compound; symmetry; theory; remark; magnetic moment [μB/formula unit]
Ba3YInSb4; Pnnm; HSE06 hybrid DFT; -; 0.00
Co2Sn2Ge; P-3m1; r2SCAN meta-GGA; the magnetic order is undecided; 2.13
Pb2CoWO6; C2/m; HSE06 hybrid DFT; other calculations of this phase find no net moment; 3.0
orthorhombic NaTaO3; Pnma; r2SCAN meta-GGA; -; 0.00
K2Zr11NbTe8; Amm2; r2SCAN meta-GGA; -; 0.00
MnFe3PtNi; Pm; LAK; another spin order may be lower; 13.04
Ag2GeTe2Se; Imm2; r2SCAN+rVV10; -; 0.00
NbVS3; P-6m2; r2SCAN+rVV10; -; 0.00
TlBa2Cu2AmO7; Pmm2; r2SCAN meta-GGA; -; 0.00
Cu3FeSe4; P-43m; DFT-LDA; -; 3.00
TiNiCo6; Fm-3m; SCAN; doubtful; 9.72
TlSbO3; Fd-3m; r2SCAN+rVV10; -; 0.00
K2Ag4S3; C2/m; r2SCAN+rVV10; -; 0.00
Rb2LuCl5; C2; GGA-PBE; -; 0.00
Li5Cu3Ti4O12; C2/m; r2SCAN+U; -; 0.00
reidite-type HfSiO4; -; PBE0; -; 0.00